First-principles data

crystal; symmetry; functional; result
triclinic Ni3OF5; P1, triclinic; r²SCAN+U; "elastic constant C24 -23.9 GPa; elastic constant C25 -6.1 GPa; elastic constant C26 -20.4 GPa; elastic constant C34 0.2 GPa; elastic constant C35 -1.4 GPa; elastic constant C36 25.2 GPa"
Zr2Pt2AlBi; I-42d; r2SCAN; "elastic constant C11 208 GPa; elastic constant C12 101 GPa; elastic constant C13 97.2 GPa; elastic constant C33 207 GPa; elastic constant C44 67.5 GPa; elastic constant C66 66.7 GPa"
monoclinic MgAl4O7; C2/c, monoclinic; r2SCAN; elastic constant C46 19.9 GPa
Al2O3; P-31c; r2SCAN; "elastic constant C11 488 GPa; elastic constant C12 133 GPa; elastic constant C13 71.3 GPa; elastic constant C33 381 GPa; elastic constant C44 97.7 GPa; elastic constant C15 -5.1 GPa"
monoclinic Y2ON; C2/c, monoclinic; r2SCAN; "elastic constant C11 311 GPa; elastic constant C12 107 GPa; elastic constant C13 75.8 GPa; elastic constant C22 316 GPa; elastic constant C23 75.9 GPa; elastic constant C33 337 GPa"
C14H16N2O6Zn; P21/c; r²SCAN+rVV10; elastic constant C46 -1.3 GPa
monoclinic La3Mg7Pt4; C2/m, monoclinic; r2SCAN; elastic constant C46 6.7 GPa
La2MgIn2; C2/m; r2SCAN; elastic constant C46 0.7 GPa